Q: What does anisotropic Eliashberg theory in r2SCAN give for C₃Nb₂OZr₂ (space group R3̄m)?
A: The anisotropic Eliashberg T_c (r2SCAN) is 9.5 K.